formula	symmetry	method	remark	result
AlN/AlxGa1−xN (x = 0.4375) heterostructure grown on AlN(10−10)	-	HSE06 + SOC	this method failed a lab check: barrier for holes	VBO (AlN relative to Al0.4375Ga0.5625N) -0.524 eV
LaNbVO6	C2, no. 5	DFT-HSE06	-	largest unsigned sphere-projected magnetic moment among vanadium sites 0.78 μ_B
ordered Sn0.2Si0.8C	Imm2, no. 44	HISS	-	theoretical band gap 2.15 eV
Fe2AlGe	P4/mmm, no. 123	DFT-r2SCAN	-	Fe–Al nearest-neighbor distance 2.52 angstrom; Fe–Ge nearest-neighbor distance 2.52 angstrom